| crystal | space group | system | theory | remark | E_form (EF at midgap) [eV] |
|---|---|---|---|---|---|
| CuPt-ordered GaAlAs2 | R3m | Ga on Al's site, in the growth that favours it most | r²SCAN with HSE06 band edges | - | -0.02 |
| Nd2Ti2O5S2 | I4/mmm | Zr on Nd's site, in the growth that favours it most | r²SCAN with HSE06 band edges | further charges may be stable | -0.31 |
| Cs5BiMo4O16 | C2/c | Pr on Bi's site, in the growth that favours it most | r²SCAN with HSE06 band edges | further charges may be stable | 0.20 |
| wurtzite InSb | - | O_Sb center, in the growth that favours it most | r²SCAN+rVV10 with HSE06 band edges | further charges may be stable | 2.43 |
| K2GeI6O18 | R-3 | H_i center, in equilibrium with the phases into which the crystal would decompose | r²SCAN with HSE06 band edges | - | 1.01 |
| BaSi7N10 | Pc | N_i center, in the growth that favours it most | r²SCAN with HSE06 band edges | - | 4.33 |
| sinoite (Si2ON2) | - | V_N center, in the growth that favours it most | r²SCAN with HSE06 band edges | further charges may be stable | 3.59 |
| NbSeCl3 | P2/c | V_Nb center, in the growth that favours it most | r²SCAN+rVV10 with HSE06 band edges | - | 1.73 |